Simulation summary

We ran r2SCAN+rVV10 on Ba₂FInO₃ (space group P4/nmm) and found that its cell volume (Z = 2) is 239.7 Å³.
We ran r2SCAN on NaCl-type TeY and found that its cell volume (8 atoms) is 234.3 Å³.
When Be2SnGeAs4 (space group I-4) is calculated with r2SCAN, the cell volume is 336.2 Å³ and the number of formula units Z is 2.
When GeNiPr (space group I4₁md) is calculated with r2SCAN, the cell volume is 246.0 Å³ and the number of formula units Z is 4.
When Mn₃Sb₈ (space group C2/c) is calculated with r2SCAN, the cell volume (44 atoms) is 1160 Å³.
When Y2TiAlO6 (space group Fm-3m) is calculated with PBEsol, the cell volume (Z = 4) is 425.7 Å³ and the volume per atom is 10.64 Å³.
When Ca3Fe2Si3O12 (space group Ia-3d) is calculated with r2SCAN+U, the cell volume (160 atoms) is 1758 Å³.
We ran optB88-vdW on Al₂CoNi (space group Fm3̄m) and found that its cell volume (16 atoms) is 189.2 Å³.
When Co₂Rh₇ (space group P3̄1m) is calculated with r2SCAN (remark: not the ground state), the cell volume (9 atoms) is 119.9 Å³.
When In₃P₂Sb (space group P3m1) is calculated with MACE-MPA-0 (machine-learned potential), the cell volume (Z = 1) is 177.6 Å³ and the volume per atom is 29.60 Å³.
When HKS (space group P2₁/m) is calculated with PBEsol, the cell volume (6 atoms) is 134.1 Å³ and the volume per atom is 22.35 Å³.
We ran vdW-DF2 on Hg₂O₄S (space group P2/c) and found that its cell volume (Z = 2) is 260.7 Å³.
We ran r2SCAN+rVV10 on H₃LiNa₂S₃ (space group Cm) and found that its cell volume (Z = 2) is 297.0 Å³.
When S₄SeZn₅ (space group R3m) is calculated with PET-MAD-S 1.6 (machine-learned potential), the cell volume (hexagonal axes) is 605.6 Å³, the number of atoms in the cell is 30 and the volume per atom is 20.19 Å³.
When LaPbAlTiO6 (space group F-43m) is calculated with MACE-MPA-0+D3(BJ) (machine-learned potential), the cell volume is 462.6 Å³ and the number of formula units Z is 4.
When Ni₂RhTa (space group P4/mmm) is calculated with r2SCAN+rVV10, the cell volume (Z = 1) is 51.00 Å³.
When AsBa₃Cl₃ (space group Pm3̄m) is calculated with N12, the cell volume is 262.0 Å³ and the number of formula units Z is 1.
We ran LDA on AgAlSe₂ (space group P4₂/m) and found that its cell volume is 209.5 Å³ and its number of atoms in the cell is 8.
We ran r2SCAN+rVV10 on ClHg₂ (space group I4/mmm) and found that its cell volume (Z = 4) is 319.6 Å³.
When Cu3NiAl6 (space group Amm2) is calculated with HSE06, the cell volume is 275.2 Å³ and the number of atoms in the cell is 20.
When DyFeO₃ (space group Pm3̄m) is calculated with r2SCAN+U, the cell volume (5 atoms) is 56.35 Å³.
We ran HSE06 on Cs2MgCl4 (space group I4/mmm) and found that its cell volume is 448.0 Å³ and its number of formula units Z is 2.
We ran r2SCAN on Nb4VB6 (space group Cmmm) and found that its cell volume is 230.1 Å³ and its number of formula units Z is 2.
We ran AM05 on ClMg₂N (space group R3̄m) and found that its cell volume (hexagonal axes) is 167.4 Å³ and its number of formula units Z is 3.